Calculated properties

| Compound | Space group | Functional | Result |
|---|---|---|---|
| NaYS2 | Fd-3m | DFT-r2SCAN | unit cell volume (64 atoms) 1443 Å³ |
| tetragonal TiVPd2Si4 | P4/mmm, No. 123 | DFT-HSE06 | conventional cell volume (8 atoms) 108.4 Å³; volume per atom 13.55 Å³ |
| orthorhombic Sr2YCu2CoO7 | Ima2, No. 46 | r²SCAN+U | unit cell volume 668.7 Å³; number of atoms in the cell 52 |
| Hg3Bi2 | Pn-3m | DFT-PBEsol | cell volume 334.4 Å³; number of formula units Z 2 |
| tetragonal Nb2VRh9 | P4/mmm, No. 123 | DFT-r2SCAN | unit-cell volume 169.4 Å³; number of formula units Z 1 |
| cubic Mo6SiAs | Pm-3, No. 200 | r²SCAN-L | conventional cell volume (8 atoms) 119.7 Å³ |
| Sc4Cu3Ru | Im-3m | PET-OMAD-S (machine-learned potential) | unit cell volume (16 atoms) 261.1 Å³ |
| tetragonal Cs5AuBr4 | I4/mmm, No. 139 | r²SCAN+D3(BJ)-ATM | unit-cell volume 954.7 Å³; number of atoms in the cell 20; volume per atom 47.73 Å³ |
| tetragonal BaRuZnP | P4/nmm, No. 129 | DFT-PBEsol | volume of the conventional unit cell 184.5 Å³; number of formula units Z 2 |
| trigonal GaB2N2As | P3m1, No. 156 | DFT-PBEsol | unit cell volume (6 atoms) 62.06 Å³ |
| MgZnAl4Se8 | R3m | DFT-HSE06 | volume of the conventional unit cell (hexagonal axes) 918.2 Å³; number of atoms in the cell 42 |
| orthorhombic Mg2Pd2Al | Immm, No. 71 | r²SCAN+SOC | cell volume (Z = 2) 173.2 Å³ |
| MnNi3Ga | I4mm | DFT-r2SCAN | unit-cell volume 464.4 Å³; number of formula units Z 8 |
| trigonal SrNiTeO6 | P312, No. 149 | r²SCAN+rVV10 | unit cell volume (Z = 1) 117.4 Å³ |
| monoclinic La5YGe4 | Cc, No. 9 | DFT-r2SCAN | unit cell volume (80 atoms) 2400 Å³ |
| orthorhombic Pt2PbSn | Fdd2, No. 43 | DFT-PBEsol | unit cell volume 1341 Å³; number of atoms in the cell 64 |